r²SCAN+U gives Tl2MnCr3F12 [R-3m] a saturation magnetic polarisation Js of 0.20 T and a spin polarisation P(EF) of 100 %. DFT (r2SCAN) gives rhombohedral La₃TiAl₈ [R3m] a K0 of 74 GPa. r²SCAN with HSE06 band edges predicts that a Dy/3C-SiC(110) Schottky junction (remark: this method failed its lab check; 4f levels left out) has a φBn of 0.73 eV and a φBp of 1.49 eV. r²SCAN+rVV10 gives trigonal RbKPb₂Sb₂ [P3m1] an electron effective mass in the ab plane of 0.22 m_e and an electron effective mass along c of 0.53 m_e. SevenNet-0 (machine-learned potential) gives tetragonal CaAgAsS₄ [I4̄] an average volume per atom of 28 A^3/atom. DFT (r2SCAN) gives orthorhombic Ag₂Au₈Zn₃ [Cmmm] an Ag 4d electron count per atom (filled states) of 9.9, an occupied Ag 4d band centre relative to EF of -4.50 eV, an Au 5d electron count per atom (filled states) of 9.8, an occupied Au 5d band centre relative to EF of -4.52 eV, a Zn 3d electron count per atom (filled states) of 10 and an occupied Zn 3d band centre relative to EF of -7.81 eV. DFT (r2SCAN) gives cubic TaFeCoBe [F4̄3m] a modulus of rigidity of 133 GPa and a tensile modulus of 336 GPa. DFT (r2SCAN) gives the (110) surface of CaPb2Cd5O8 [I4/mmm] a surface energy of 0.3 J m⁻². hybrid DFT (HSE06) predicts that monoclinic C₆H₆CuIN₂O [P2₁/c] has a computed band-gap energy of 2.4 eV. r²SCAN+rVV10 shifted to the HSE06 gap predicts that TcSbO2F8 [P21/c] has a lowest photon energy with direct absorption coefficient α_dir ≥ 1 μm⁻¹ of 5.05 eV, a computed energy difference ΔE (absorption onset minus band gap) of 0.03 eV, a lowest photon energy with direct absorption coefficient α_dir ≥ 10 μm⁻¹ of 5.26 eV, an α_dir(589 nm) of 0.00 per μm and a η_max of an ideal 0.5 μm thick solar cell (direct transitions only) of 0.0 %. DFT (r2SCAN) gives monoclinic Li₃Sb₂(PO₄)₃ [P2₁/c] a distance to the convex hull of 50 meV/atom, an E_coh of 4.90 eV per atom, a density ρ of 3.54 g/cm^3 and a ΔEf with SOC of -2.196 eV per atom. DFT (r2SCAN) gives monoclinic Sr₂PdIrO₆ [C2/m] (for T = 600 K) a 50% thermal conductivity accumulation frequency at 100 nm grain size of 63 cm⁻¹ and a 90% thermal conductivity accumulation frequency at 100 nm grain size of 190 cm⁻¹. DFT (r2SCAN) gives SrPuO2(SeO3)2 [P-1] an effective density of states at the valence band edge at room temperature of 4e+20 cm⁻³, a valence-band separation Ev1 − Ev2 within the VBM spin channel of 0.00 eV and an energy separation between the spin-up and spin-down valence-band maxima of 0.05 eV. DFT (r2SCAN) gives Ca3Au4Zn7 [C2/m] an interband contribution to ε2 at 3 eV of 7.2 and an interband contribution to ε2 at 5 eV of 5.1. r²SCAN+rVV10 predicts that monoclinic CsNiS [C2/m] has an enthalpy of formation of -0.8 eV per atom. DFT (r2SCAN) gives monoclinic Y₃Pd₃Al₈ [C2/m] an average Bader volume of Y of 15.8 Å^3, an average Bader volume of Pd of 30.2 Å^3 and an average Bader volume of Al of 15.0 Å^3. r²SCAN+U predicts that cubic LuPu₂O₄ [Fd3̄m] has an average Bader volume of Lu of 15.1 Å^3, an average Bader volume of Pu of 19.4 Å^3 and an average Bader volume of O of 15.8 Å^3. r²SCAN+rVV10 shifted to the HSE06 gap gives alpha-elemental sulfur [Fddd] a lowest photon energy with direct absorption coefficient α_dir ≥ 1 μm⁻¹ of 3.39 eV, a computed energy difference ΔE (absorption onset minus band gap) of 0.39 eV, a lowest photon energy with direct absorption coefficient α_dir ≥ 10 μm⁻¹ of 3.86 eV, an α_dir(589 nm) of 0.00 per μm and a η_max of an ideal 0.5 μm thick solar cell (direct transitions only) of 1.7 %. r²SCAN shifted to the HSE06 gap gives monoclinic RbLaTe₂O₈ [C2/c] a lowest photon energy with direct absorption coefficient α_dir ≥ 1 μm⁻¹ of 4.43 eV, a computed energy difference ΔE (absorption onset minus band gap) of 0.41 eV, a lowest photon energy with direct absorption coefficient α_dir ≥ 10 μm⁻¹ of 4.83 eV, an α_dir(589 nm) of 0.00 per μm and a η_max of an ideal 0.5 μm thick solar cell (direct transitions only) of 0.0 %. SevenNet-l3i5 (machine-learned potential) predicts that Nb5W4Co [P4/mmm] has an elastic constant C44 of 49.51 GPa, a Poisson's ratio (Voigt–Reuss–Hill average) of 0.404, a vL (polycrystal) of 4.831 km/s, a shear sound speed (polycrystalline) of 1.942 km/s and an elastic Debye temperature θD of 256.1 K. r²SCAN+U+rVV10 shifted to the HSE06 gap gives monoclinic Pb₂Mn₃O₈ [C2/m] an index of refraction at 4° to the a-axis for a wavelength of 589 nm of 2.71, an index of refraction along b at a wavelength of 589 nm of 2.72 and a refractive index at 589 nm nearly normal to the ab plane of 2.81. HSE06+BSE predicts that tetragonal dicesium pentafluoroaluminate [P4/mmm] has an EB of the lowest-lying direct exciton of 1.525 eV, a photon energy of the first optically allowed exciton resonance of 6.472 eV and a refractive index at 589 nm including excitonic effects of 1.461. DFT (r2SCAN) predicts that monoclinic K₂PuOs₃O₁₂ [C2] has a DOS at EF of 0.36 per eV per atom. r²SCAN+U+rVV10 predicts that triclinic MnSb₂H₄F₁₆ [P1̄] has an electron effective mass m* of 0.86 m_e. DFT (r2SCAN) gives monoclinic RbCuGaF₆ [C2] a distance to the convex hull of 33 meV/atom, an E_coh of 4.02 eV per atom and a density ρ of 3.79 g/cm^3. r²SCAN+rVV10 gives Sc3In3ZrSe8 [R-3m] an occupied Se 4p band centre relative to EF of -3.67 eV. B3LYP gives tetragonal lanthanum copper oxysulfide [P4/nmm] (r²SCAN-relaxed geometry) a computed Eg (direct) of 3.31 eV. In experiments on it, the band gap is 3.1 eV (ZrCuSiAs type, direct). r²SCAN+rVV10 predicts that monoclinic C₁₇H₁₆ClCuN₃O₂ [P2₁] has a saturation magnetic polarisation Js of 0.029 T. r²SCAN+D3(BJ)+SOC predicts that the rhombohedral Mo₂Ru₄CuAl(112̄0) surface [R3̄m] (thickness t = 10.6 Å) has a DOS within ~0.2 eV of EF of 0.540 states/eV per atom. r²SCAN+rVV10 predicts that tetragonal Mg₂CdZn₂Te₅ [I4̄m2] (for T = 300 K) has an upper cut-off frequency enclosing 50% of the integrated spectral thermal conductivity κ(ω) of 31 cm⁻¹ and an upper cut-off frequency enclosing 90% of the integrated spectral thermal conductivity κ(ω) of 74 cm⁻¹. DFT (r2SCAN) predicts that Sc4OsHg3 [P4/mmm] has a resistivity × MFP, worst axis of 14.1 ×10⁻¹⁶ Ω m². DFT (r2SCAN) gives orthorhombic ScZrCu [Fmmm] an elastic stiffness constant C44 of 24.6 GPa, an elastic stiffness constant C55 of 49.1 GPa and an elastic stiffness constant C66 of 37.5 GPa.